{"compound": "Ca2MgAu2", "space_group": "P4/mbm", "method": "r2SCAN", "unit cell volume (Z = 2) [Å³]": 244.9}
{"compound": "NdScO4", "space_group": "Cm, no. 8", "method": "SevenNet-0 (machine-learned potential)", "unit cell volume [Å³]": 153.8, "number of atoms in the cell": 12, "volume per atom [Å³]": 12.82}
{"compound": "Sr2PtO2S2", "space_group": "Imm2, no. 44", "method": "PBE", "unit cell volume [Å³]": 269.0, "number of formula units Z": 2}
{"compound": "Tl2SBr3Cl3", "space_group": "Fmm2, no. 42", "method": "PET-OMAD-S (machine-learned potential)", "unit cell volume (36 atoms) [Å³]": 953.7}
{"compound": "SrCu2Ga", "space_group": "R-3m, no. 166", "method": "r2SCAN", "unit cell volume (hexagonal axes, Z = 3) [Å³]": 249.2}
{"compound": "CaTiF4", "space_group": "I4_1/amd, no. 141", "method": "r2SCAN+U", "unit cell volume [Å³]": 297.8, "number of atoms in the cell": 24, "volume per atom [Å³]": 12.41}
{"compound": "BeMo2CN2", "space_group": "R3m, no. 160", "method": "r2SCAN", "unit cell volume (hexagonal axes, 18 atoms) [Å³]": 168.3, "volume per atom [Å³]": 9.350}
{"compound": "YReOs2Si2", "space_group": "Cmmm, no. 65", "method": "PET-OMat-S (machine-learned potential)", "unit cell volume [Å³]": 198.6, "number of atoms in the cell": 12}
{"compound": "MgSiXe4F14", "space_group": "I4, no. 79", "method": "r2SCAN+rVV10", "unit cell volume (Z = 2) [Å³]": 695.6}
{"compound": "CaCu4As2", "space_group": "R-3m, no. 166", "method": "r2SCAN", "unit cell volume (hexagonal axes) [Å³]": 333.8, "number of formula units Z": 3, "volume per atom [Å³]": 15.90}
{"compound": "CsNaCd2Sb2", "space_group": "C2/m", "method": "SevenNet-0 (machine-learned potential)", "unit cell volume [Å³]": 419.6, "number of formula units Z": 2}
{"compound": "YWN3", "space_group": "Pm, no. 6", "method": "rev-vdW-DF2", "unit cell volume (5 atoms) [Å³]": 75.66}
{"compound": "Pb4SeSTe2", "space_group": "P4/mmm", "method": "r2SCAN", "unit cell volume [Å³]": 253.7, "number of formula units Z": 1}
{"compound": "B2ClBr5", "space_group": "Pm, no. 6", "method": "rVV10", "unit cell volume (8 atoms) [Å³]": 230.3}
{"compound": "LaLu2NbO7", "space_group": "Cmcm, no. 63", "method": "r2SCAN", "unit cell volume (44 atoms) [Å³]": 584.0}
{"compound": "SnSi2O6", "space_group": "C222, no. 21", "method": "rigid-ion Morse (force field)", "unit cell volume (18 atoms) [Å³]": 302.6, "volume per atom [Å³]": 16.81}